intermetallic Mg6Au5Zn in Immm by r²SCAN => hyperbolic bandwidth 0.00 eV, mean imaginary dielectric constant ε₂ due to interband transitions at wavelengths of 800 to 2500 nm 32
intermetallic HfZn2In in P4/mmm by r²SCAN => interband ε2 at 3 eV 17, interband ε2 at 5 eV 14
HfZrO4 in Pc, vacancy of O next to a vacancy of Zr, an ordered alloy by HSE (remark: the host may rearrange around v_O–v_Zr(0)) => (0/-2) defect level above the top of the valence band 1.51 eV, (0/-2) defect level below the bottom of the conduction band 4.07 eV
In3WO6 in P4mm by r²SCAN => mean atomic volume 16.0 A^3/atom
potassium hexachloromanganate(II) in Im-3m by r²SCAN+U+rVV10 => mean atoms-in-molecules (AIM) charge on K 0.86 e, mean atoms-in-molecules (AIM) charge on Mn 1.43 e, mean atoms-in-molecules (AIM) charge on Cl -0.81 e
NbCr4C3 in R-3m, (10-14) surface by r²SCAN => workfunction 3.97 eV
Zr5Te6 in P-3m1, (11-20) surface, ending in Zr over 2 Zr and, on the other side, ending in Zr3Te6 over Zr by r²SCAN+rVV10 => mean E_surf 1.01 J m⁻², directionally averaged mean tensile surface stress f 0.4 N/m
Sr2Fe2OSe2F2 in I4/mmm, for T = 300 K by r²SCAN => heat-carrier mean free path (median) 10 nm, v_median of heat-carrying phonons 2.3 km s⁻¹, median heat-carrier lifetime 4.8 ps
vanadium rhodium antimonide VRhSb in F-43m, at a pressure of 2.5 GPa by PBEsol+DMFT => largest paramagnetic-state d-shell local moment at long times 1.190 μ_B, maximum short-time (τ = 0) d-shell moment 2.213 μ_B, quasiparticle mass enhancement 2.089
Rb4LiSn8TeI2BrCl16 in P1 by HSEsol => theoretical bandgap 2.86 eV
Sr2SnSe3F2 in Pnma by r²SCAN => Sn–Se nearest-neighbor distance 2.49 Å, Sr–F nearest-neighbor distance 2.54 Å
intermetallic ScTiCoRu in P4mm by r²SCAN => highest-frequency Ru NQR line 8.91 MHz